Computed values

rhombohedral CSi3 [R-3] was studied in PBE, where its unit-cell volume (hexagonal axes, Z = 6) equals 327.8 Å³.
monoclinic InGa2AlP2As2 [Cm] was studied in r2SCAN, where its unit-cell volume (16 atoms) equals 365.3 Å³ and its volume per atom equals 22.83 Å³.
tetragonal Sc-Mg-Sn compound ScMgSn4 [I4/mcm] was studied in r2SCAN, where its unit-cell volume (Z = 4) equals 604.8 Å³.
monoclinic Rb9Cr2P4H5 [C2/m] was studied in r2SCAN+rVV10, where its unit-cell volume equals 1134 Å³ and its number of atoms in the cell equals 40.
Within r2SCAN, LuOs2Si2 [I4/mmm] is found to have a unit-cell volume (10 atoms) of 162.7 Å³.
hexagonal Co-Al compound Co7Al [P-6m2] was studied in r2SCAN, where its unit-cell volume (Z = 1) equals 87.52 Å³.
Within PBEsol, tetragonal Mg-Sc-In compound MgSc2In [P4/mmm] is found to have a unit-cell volume (Z = 1) of 87.11 Å³.
cubic BaSrHfZrO6 [F-43m] was studied in SevenNet-l3i5 (machine-learned potential), where its unit-cell volume (40 atoms) equals 592.5 Å³.